Calculated properties

| compound | space group | functional | modulus of rigidity (G) [GPa] | modulus of elasticity [GPa] |
|---|---|---|---|---|
| Hf3ZrN | Cm, #8 | r2SCAN+rVV10 | 72 | 185 |